Calculated properties

Compound & Space group & Functional & Result \\
\hline
Ti$_{2}$Ta$_{2}$AlC$_{3}$ & P6$_{3}$/mmc & DFT-r2SCAN & unit cell volume 199.7 Å³; number of formula units Z 2; volume per atom 12.48 Å³ \\
Ba$_{2}$ThHfO$_{6}$ & Fm-3m & DFT-r2SCAN & volume of the unit cell 667.6 Å³; number of formula units Z 4 \\